Calculated properties

When Tl6RuF12 (#2) is calculated with r2SCAN meta-GGA, the net spin moment is 0.1 μ_B/atom.